| Formula | Symmetry | Case | Method | Result | measured |
|---|---|---|---|---|---|
| Ba3P14 | R32 | - | r2SCAN+rVV10 | crystal density 3.14 g cm⁻³; energy of cohesion 3.78 eV per atom | - |
| BeMoN2 | Pnnm | - | r2SCAN | crystal density 6.25 g cm⁻³; energy relative to the most stable decomposition products 11 meV atom⁻¹; energy of cohesion 5.65 eV per atom | - |
| RbAuTe | P63/mmc | - | r2SCAN+rVV10 | crystal density 6.89 g cm⁻³; energy relative to the most stable decomposition products 5 meV atom⁻¹; energy of cohesion 3.10 eV per atom; total density of states (TDOS) at EF 0.02 per eV per atom | - |
| Ag2HgSnTe4 | I-42m | - | r2SCAN+rVV10 | crystal density 7.38 g cm⁻³; energy relative to the most stable decomposition products 93 meV atom⁻¹; energy of cohesion 2.64 eV per atom | - |
| TiN (titanium(III) nitride) | - | biaxially strained by +1% in the (110) plane | PBEsol | crystal density 5.456 g cm⁻³; mean NN distance 2.106 Å; shortest Ti–neighbor distance in the first coordination shell 2.106 Å; distance from titanium to the furthest atom in its first coordination sphere 2.123 Å; out-of-plane strain normal to (110) -0.607 % | unstrained TiN (Fm-3m): density 5.43 g/cm³ (theoretical (fully dense) value) |
| MnOs2O6 | P312 | - | r2SCAN+U | crystal density 9.34 g cm⁻³; total density of states (TDOS) at EF 0.26 per eV per atom | - |
| Cs2Te | Cmcm | - | r2SCAN | crystal density 3.58 g cm⁻³; energy of cohesion 2.37 eV per atom | Cs2Te (Pnma): density 4.3 g/cm³ (pycnometric) |
| LaAsTe | Pnma, No. 62 | - | r2SCAN+D4 | crystal density 6.62 g cm⁻³; energy relative to the most stable decomposition products -52 meV atom⁻¹ | - |
| Na2Ag2MgTe3 | P63mc, No. 186 | - | PBE | crystal density 4.88 g cm⁻³; energy relative to the most stable decomposition products 11 meV atom⁻¹; energy of cohesion 2.62 eV per atom | - |
| CaPbTi2O6 | R3, No. 146 | - | r2SCAN+rVV10 | crystal density 6.18 g cm⁻³; energy relative to the most stable decomposition products 28 meV atom⁻¹; energy of cohesion 6.25 eV per atom | - |
| BaSrF4 | P4mm | - | r2SCAN+rVV10 | crystal density 5.12 g cm⁻³; energy relative to the most stable decomposition products 70 meV atom⁻¹; energy of cohesion 5.47 eV per atom | - |
| PuRh3 | Pm-3m, No. 221 | - | PBE | crystal density 13.94 g cm⁻³; energy relative to the most stable decomposition products -9 meV atom⁻¹; energy of cohesion 5.52 eV per atom; total density of states (TDOS) at EF 2.65 per eV per atom | - |
| ZrNiCuSn | F-43m, No. 216 | - | PBE | crystal density 8.50 g cm⁻³; energy relative to the most stable decomposition products 154 meV atom⁻¹; energy of cohesion 4.78 eV per atom; total density of states (TDOS) at EF 0.39 per eV per atom | - |
| ZrMn2Pt3Sb3 | Imm2, No. 44 | - | r2SCAN | crystal density 10.20 g cm⁻³; energy relative to the most stable decomposition products -12 meV atom⁻¹; energy of cohesion 4.86 eV per atom; total density of states (TDOS) at EF 0.18 per eV per atom | - |
| Li2MgSiS4 | I-4, No. 82 | - | r2SCAN | crystal density 1.99 g cm⁻³; energy relative to the most stable decomposition products 0 meV atom⁻¹; energy of cohesion 4.01 eV per atom | - |
| PbHfF6 | R-3, No. 148 | - | r2SCAN | crystal density 7.58 g cm⁻³; energy relative to the most stable decomposition products 71 meV atom⁻¹; energy of cohesion 5.28 eV per atom | - |
| Ag2Cd5In4Se12 | I-4, No. 82 | - | r2SCAN+rVV10 | crystal density 5.58 g cm⁻³; energy relative to the most stable decomposition products 5 meV atom⁻¹; energy of cohesion 3.07 eV per atom | - |
| NaInSn2Sb4 | I-42m, No. 121 | - | r2SCAN | crystal density 4.90 g cm⁻³; energy relative to the most stable decomposition products 110 meV atom⁻¹; total density of states (TDOS) at EF 0.02 per eV per atom | - |
| TaMo3 | P4/mmm | - | PBEsol | crystal density 12.27 g cm⁻³; mean NN distance 2.731 Å; a 3.163 Å; cell length c 6.341 Å; average distance from the Ta site to its 8 nearest neighbors 2.762 Å | - |
| RuPo2 | Pbcn | - | r2SCAN+rVV10 | crystal density 11.19 g cm⁻³; energy relative to the most stable decomposition products 20 meV atom⁻¹; energy of cohesion 3.90 eV per atom | - |
| Y3Sn | Pm-3m, No. 221 | - | r2SCAN | crystal density 5.56 g cm⁻³; energy relative to the most stable decomposition products 113 meV atom⁻¹; energy of cohesion 4.37 eV per atom; total density of states (TDOS) at EF 0.63 per eV per atom | - |
| hexagonal ReB2 | P63/mmc | - | r2SCAN | crystal density 12.67 g cm⁻³; energy of cohesion 7.10 eV per atom; total density of states (TDOS) at EF 0.20 per eV per atom | density 12.68 g/cm³ (hexagonal, theoretical density from lattice) |
| Ti2Ni3Be | P63/mmc, No. 194 | - | r2SCAN | crystal density 6.58 g cm⁻³; energy of cohesion 4.93 eV per atom; total density of states (TDOS) at EF 0.97 per eV per atom | - |
| MnInBr3 | Pnma | - | r2SCAN+U | crystal density 4.57 g cm⁻³; energy relative to the most stable decomposition products 0 meV atom⁻¹ | - |